Computed values

crystal	space group	functional	unit cell volume [Å³]	number of formula units Z	volume per atom [Å³]
InGaSSe	Pmn21	r2SCAN	195.4	2	24.42